## Mg₅Zr (C2/m)
DFT-r2SCAN results
mean Bader charge (Mg): 0.72 e
mean Bader charge (Zr): -3.60 e

## Ac2NpO6 (Pnnm)
r2SCAN+U results
computed least direct gap: 2.94 eV
computed band gap with spin-orbit coupling: 2.51 eV